Calculated properties

compound & space group & method & cell volume [Å³] & number of formula units Z \\
\hline
MnZnSb$_{2}$O$_{7}$ & No. 5 & r²SCAN & 313.5 & 2 \\